Calculated properties

- cubic perovskite strontium ferrate(IV) [Pm-3m]: DFT-r2SCAN volume of the conventional unit cell 56.12 Å³, number of atoms in the cell 5
- Pt3Ni4 [R3]: PET-OMat-S (machine-learned potential) volume of the conventional unit cell (hexagonal axes) 274.1 Å³, number of formula units Z 3, volume per atom 13.05 Å³
- PbTiO2Se [P4/mmm]: MACE-MPA-0 (machine-learned potential) volume of the conventional unit cell 83.44 Å³, number of formula units Z 1
- In2Al2N3Sb [Cm]: DFT-PBEsol volume of the conventional unit cell (16 atoms) 269.3 Å³
- La3Ni10H17 [P-31m]: DFT-r2SCAN volume of the conventional unit cell (30 atoms) 263.1 Å³
- MgCd2Y3PtCu2 [Amm2]: DFT-PBEsol volume of the conventional unit cell (Z = 2) 371.0 Å³
- rock-salt YAs [Fm-3m]: DFT-PBEsol volume of the conventional unit cell 190.2 Å³, number of formula units Z 4
- InAl2As2Sb [Cm]: vdW-DF2 volume of the conventional unit cell 710.5 Å³, number of atoms in the cell 24
- fluorite-type lead dioxide: TM volume of the conventional unit cell (12 atoms) 153.1 Å³, volume per atom 12.76 Å³
- TlSbTe2 (thallium antimony telluride) [R-3m]: r2SCANh volume of the conventional unit cell (hexagonal axes, 12 atoms) 409.1 Å³, volume per atom 34.09 Å³
- Na4AcO4 [C2/m]: DFT-r2SCAN volume of the conventional unit cell (Z = 2) 304.2 Å³
- Be3Al [P-6m2]: MACE-MPA-0 (machine-learned potential) (remark: doubtful: it relaxed to a cell whose proportions differ from the given one's by over 8%) volume of the conventional unit cell (Z = 1) 40.96 Å³, volume per atom 10.24 Å³